Q: What does BLYP give for Ir_{Co} in cubic ScHfRuCo (F4̄3m) (site fraction 1/8) (remark: doubtful: it includes the strain energy of another functional's geometry)?
A: The ΔE_sub is -1.70 eV.

Task: estimate the r²SCAN result for N substituting for O in CaCu6O8 (Fm-3m) (1 in 32).
Answer: ΔE_sub 3.51 eV

Task: estimate the r²SCAN result for Pd_{Cu} in stannite-type Cu₂ZnGeTe₄ (site fraction 1/10).
Answer: ΔE_sub 0.31 eV

Task: estimate the HSE result for Ni_{Cu} in orthorhombic Rh₄CuAl₃ (Pmmm) (site fraction 1/4).
Answer: ΔE_sub 0.29 eV

Task: estimate the optB88-vdW result for Se_{N} (site 4 of 4) in monoclinic HfZr₇N₈ (C2/m) (site fraction 1/24) (remark: doubtful: it includes the strain energy of another functional's geometry).
Answer: ΔE_sub 4.40 eV

Q: What does r²SCAN give for Sc_{Zr} in hexagonal Hf₃Zr₂Ge₃ (P6₃/mcm) (site fraction 1/8) (remark: doubtful)?
A: The ΔE_sub is -0.04 eV.

Q: What does r2SCAN+D3(BJ) give for P_{Ge} in rhombohedral La₂GeI₂ (R3̄m) (site fraction 1/7) (remark: doubtful)?
A: The ΔE_sub is -1.80 eV.

Task: estimate the r2SCAN+SOC result for Si_{C} (site 3 of 4) in trigonal Hf₂TiC₃ (P3̄m1) (site fraction 1/24) (remark: doubtful: it includes the strain energy of another functional's geometry).
Answer: ΔE_sub 3.83 eV

Task: estimate the HSE result for Cd substituting for In (4-fold site) in MgLa2Zn4In3 (C222) (1 in 9) (remark: doubtful: it includes the strain energy of another functional's geometry).
Answer: ΔE_sub 0.52 eV

Task: estimate the PET-OMat-S (machine-learned potential) result for Pb_{In} (site 1 of 6) in trigonal In₃AlN₄ (P3m1) (site fraction 1/18).
Answer: ΔE_sub 1.79 eV

Q: What does r2SCAN+rVV10 give for Cd_{Au} in hexagonal NbAu₂ (P6/mmm) (site fraction 1/18)?
A: The ΔE_sub is 0.59 eV.

Task: estimate the PET-MAD-S 1.6 (machine-learned potential) result for Sb_{Ge} (next to 4 Sn) in tetragonal SnGe₂ (I4̄m2) (site fraction 1/20).
Answer: ΔE_sub 0.23 eV

Task: estimate the r2SCAN+rVV10 result for Br_{I} in a sheet of Ca₂MnI₆ (site fraction 1/24) (remark: doubtful: it includes the strain energy of another functional's geometry).
Answer: ΔE_sub -0.55 eV

Task: estimate the rVV10 result for Na_{In} (6-fold site) in rhombohedral In₃Se₄ (R3̄m) (site fraction 1/12) (remark: doubtful).
Answer: ΔE_sub -1.06 eV

Task: estimate the HSE06+D3(BJ) result for Zn_{Au} in orthorhombic gold difluoride (Cmce) (site fraction 1/8) (remark: doubtful: it includes the strain energy of another functional's geometry).
Answer: ΔE_sub -5.04 eV

Task: estimate the OFR2 result for O_{N} (site 2 of 3) in rhombohedral Hf₃Zr₄N₇ (R3) (site fraction 1/14) (remark: doubtful: it includes the strain energy of another functional's geometry).
Answer: ΔE_sub -1.10 eV

Q: What does r²SCAN give for Pb_{Sb} in rhombohedral Mn₂Pd₄SnSb (R3̄m) (site fraction 1/4)?
A: The ΔE_sub is 0.49 eV.

Q: What does TM give for Mn substituting for Cu in Ti3Cu2O (P4132) (1 in 8) (remark: doubtful: it includes the strain energy of another functional's geometry)?
A: The ΔE_sub is 0.20 eV.

Q: What does r2SCAN+SOC give for Hf_{Ti} (12-fold site) in hexagonal Ti₆CuGa₂ (P6̄2m) (site fraction 1/18) (remark: doubtful: it includes the strain energy of another functional's geometry)?
A: The ΔE_sub is 0.14 eV.

Q: What does PET-MAD-S 1.6 (machine-learned potential) give for S_{Se} (4-fold site) in rhombohedral Mo₆BiSe₈ (R3̄) (site fraction 1/16)?
A: The ΔE_sub is -0.34 eV.

Q: What does r2SCAN+SOC give for Ge substituting for Ga (site 4 of 4) in Ga2Al2AsSb3 (Pm) (1 in 8) (remark: doubtful: it includes the strain energy of another functional's geometry)?
A: The ΔE_sub is 1.21 eV.

Task: estimate the optPBE-vdW result for Sb_{As} in orthorhombic Sc₄AsTe₃ (Cmmm) (site fraction 1/4).
Answer: ΔE_sub 1.02 eV

Q: What does HSE give for Cl_{Te} (site 2 of 4) in monoclinic Hg₂ZnSTe₂ (Cm) (site fraction 1/12) (remark: doubtful: it includes the strain energy of another functional's geometry)?
A: The ΔE_sub is -0.45 eV.

Task: estimate the HSE result for Na_{V} in body-centered cubic vanadium (site fraction 1/32) (remark: doubtful: it includes the strain energy of another functional's geometry).
Answer: ΔE_sub 4.03 eV